DFT results

[GGA-PBE] tetragonal Sn2Ir2Ba (I4/mmm, No. 139): magnetic moment per formula unit = 0.00 μB
[r²SCANh] orthorhombic Ti7HfO16 (Immm, No. 71): magnetic moment per formula unit = 0.00 μB
[PBE0-1/3] NaTbS2 (R-3m) (remark: other calculations of this phase find no net moment): magnetic moment per formula unit = 6.0 μB
[r²SCAN] rhombohedral Hf7CdSrO16 (R3, No. 146): magnetic moment per formula unit = 0.00 μB
[vdW-DF-cx] trigonal Al2Pb4O7 (P-3, No. 147): magnetic moment per formula unit = 0.00 μB
[GGA-PBE] orthorhombic Ti2Mn3Si3 (Ima2, No. 46) (remark: another spin order may be lower): magnetic moment per formula unit = 1.46 μB
[r²SCAN] orthorhombic AlNb3Si2Sb3 (Pmmn, No. 59): magnetic moment per formula unit = 0.00 μB
[r²SCAN+rVV10] monoclinic NdO2H2F (P2_1/m, No. 11) (remark: 4f moments left out): magnetic moment per formula unit = 0.00 μB
[LDA] orthorhombic Ni5Pt4Fe2Mn (Pmm2, No. 25) (remark: another spin order may be lower): magnetic moment per formula unit = 13.56 μB
[GGA-PBEsol] orthorhombic PtWP (Pnma, No. 62): magnetic moment per formula unit = 0.00 μB
[r²SCAN] TaSb (Pnma): magnetic moment per formula unit = 0.00 μB
[r²SCAN] cubic HfScLaBaO6 (F-43m, No. 216): magnetic moment per formula unit = 0.00 μB
[r²SCAN] K2ZnPH (I4mm): magnetic moment per formula unit = 0.00 μB
[r²SCAN] orthorhombic SnMnMg (Pnma, No. 62): magnetic moment per formula unit = 0.00 μB
[r²SCAN+rVV10] tetragonal Np2Se5 (P4_2/nmc, No. 137): magnetic moment per formula unit = 0.00 μB
[r²SCAN] orthorhombic Mo3Sc2Si4 (Pnma, No. 62): magnetic moment per formula unit = 0.00 μB